Simulation summary

Calculations on Sc2NbNi9 [P4/mmm, No. 123] with r2SCAN yield a mean Bader basin volume V_Bader of Sc of 9.3 Å3, a mean Bader basin volume V_Bader of Nb of 12.1 Å3 and a mean Bader basin volume V_Bader of Ni of 12.9 Å3.

Calculations on Li2AgNpO6 [C2/m, No. 12] with r2SCAN yield a mean Bader basin volume V_Bader of Li of 3.1 Å3, a mean Bader basin volume V_Bader of Ag of 16.5 Å3, a mean Bader basin volume V_Bader of Np of 13.4 Å3 and a mean Bader basin volume V_Bader of O of 14.7 Å3.

With r2SCAN+U+rVV10, we obtain for Cu3PdCl8 [C2/m, No. 12] a mean Bader basin volume V_Bader of Cu of 11.2 Å3, a mean Bader basin volume V_Bader of Pd of 17.0 Å3 and a mean Bader basin volume V_Bader of Cl of 26.5 Å3.

With r2SCAN, we obtain for Li3Y3PaS8 [R-3m, No. 166] a mean Bader basin volume V_Bader of Li of 4.0 Å3, a mean Bader basin volume V_Bader of Y of 14.4 Å3, a mean Bader basin volume V_Bader of Pa of 19.4 Å3 and a mean Bader basin volume V_Bader of S of 32.4 Å3.